Computed values

* Ga2Pd4Sr3 in C2/m, #12: r2SCAN meta-GGA nearest-neighbour Pd–Ga distance 2.55 Å, nearest-neighbour Sr–Pd distance 3.10 Å
* CrSr5N5 in C2/m, #12: r2SCAN meta-GGA nearest-neighbour Cr–N distance 1.73 Å, nearest-neighbour Sr–N distance 2.51 Å
* Ba5P8 in C2/m, #12: r²SCAN+rVV10 P–P nearest-neighbor distance 2.18 Å, nearest-neighbour Ba–P distance 3.16 Å
* Ag2SeCl in P21/c: r2SCAN meta-GGA Se–Se nearest-neighbor distance 2.43 Å, nearest-neighbour Ag–Cl distance 2.50 Å, nearest-neighbour Ag–Se distance 2.54 Å
* C9H8ClCoN3O3 in Cc, #9: r²SCAN+rVV10 nearest-neighbour O–H distance 0.98 Å, nearest-neighbour N–H distance 1.02 Å, nearest-neighbour C–H distance 1.08 Å, nearest-neighbour C–O distance 1.25 Å, N–N nearest-neighbor distance 1.33 Å, nearest-neighbour C–N distance 1.34 Å
* AgHfSc2 in P4/mmm, #123: r2SCAN meta-GGA nearest-neighbour Sc–Ag distance 3.00 Å, nearest-neighbour Sc–Hf distance 3.18 Å
* Ni3Co4V2 in C2/m, #12: r2SCAN meta-GGA Co–Co nearest-neighbor distance 2.45 Å, nearest-neighbour Co–Ni distance 2.47 Å, nearest-neighbour V–Co distance 2.48 Å
* RbMgHF2 in P4/mmm: r2SCAN meta-GGA nearest-neighbour Mg–H distance 2.03 Å, nearest-neighbour Mg–F distance 2.04 Å, nearest-neighbour Rb–F distance 2.88 Å
* YSrTe2 in R-3m, #166: r²SCAN+rVV10 nearest-neighbour Y–Te distance 3.11 Å, nearest-neighbour Sr–Te distance 3.26 Å
* AlCuSrGe2 in I-4m2, #119: r2SCAN meta-GGA nearest-neighbour Al–Ge distance 2.55 Å, nearest-neighbour Cu–Ge distance 2.55 Å, nearest-neighbour Sr–Ge distance 3.29 Å
* CsRbPdI4 in Pmmm: r²SCAN+rVV10 nearest-neighbour Pd–I distance 2.64 Å, nearest-neighbour Rb–I distance 3.73 Å, nearest-neighbour Cs–I distance 3.84 Å
* Ga4RuNi2Y in R-3m, #166: r2SCAN meta-GGA nearest-neighbour Ni–Ga distance 2.46 Å, nearest-neighbour Ru–Ga distance 2.53 Å, nearest-neighbour Y–Ga distance 2.97 Å
* Ga2IrCa8 in C2/m, #12: r2SCAN meta-GGA nearest-neighbour Ca–Ir distance 2.95 Å, nearest-neighbour Ca–Ga distance 3.06 Å
* TlPuCl5 in C2/c: r²SCAN+rVV10 nearest-neighbour Pu–Cl distance 2.53 Å, nearest-neighbour Tl–Cl distance 3.16 Å
* C30H30ClNO6S in P1, #1: r²SCAN+rVV10 nearest-neighbour C–H distance 1.08 Å, nearest-neighbour C–O distance 1.21 Å, C–C nearest-neighbor distance 1.34 Å, nearest-neighbour C–N distance 1.41 Å, nearest-neighbour O–S distance 1.44 Å, nearest-neighbour C–Cl distance 1.74 Å
* Ni2TiHf2 in P4/mbm, #127: r2SCAN meta-GGA Ni–Ni nearest-neighbor distance 2.56 Å, nearest-neighbour Hf–Ni distance 2.61 Å, nearest-neighbour Ti–Ni distance 2.82 Å
* Hf2SbTe2 in P21/m: r²SCAN+rVV10 nearest-neighbour Hf–Te distance 2.85 Å, nearest-neighbour Hf–Sb distance 2.90 Å
* TlPO2F2 in Cmcm, #63: r²SCAN+rVV10 nearest-neighbour P–O distance 1.48 Å, nearest-neighbour P–F distance 1.57 Å, nearest-neighbour Tl–O distance 2.87 Å
* K3Na2TcO6 in C2/m: r2SCAN meta-GGA nearest-neighbour Tc–O distance 1.89 Å, nearest-neighbour Na–O distance 2.39 Å, nearest-neighbour K–O distance 2.56 Å
* C26H38N4O8P2 in P-1: r²SCAN+rVV10 nearest-neighbour H–O distance 0.97 Å, nearest-neighbour H–N distance 1.05 Å, nearest-neighbour C–H distance 1.08 Å, nearest-neighbour C–N distance 1.34 Å, C–C nearest-neighbor distance 1.37 Å, nearest-neighbour P–O distance 1.51 Å
* MgAg4Au4 in I4/mmm: r2SCAN meta-GGA nearest-neighbour Mg–Au distance 2.86 Å, Ag–Ag nearest-neighbor distance 2.88 Å
* FeTlRbBr4 in P21, #4: r²SCAN+U+rVV10 nearest-neighbour Fe–Br distance 2.42 Å, nearest-neighbour Tl–Br distance 3.32 Å, nearest-neighbour Rb–Br distance 3.37 Å
* TiCu4 in Pnma: r2SCAN meta-GGA Cu–Cu nearest-neighbor distance 2.47 Å, nearest-neighbour Ti–Cu distance 2.55 Å
* AgMg2Sc in I4/mmm, #139: r2SCAN meta-GGA nearest-neighbour Sc–Ag distance 2.89 Å, nearest-neighbour Mg–Ag distance 2.93 Å, Mg–Mg nearest-neighbor distance 3.06 Å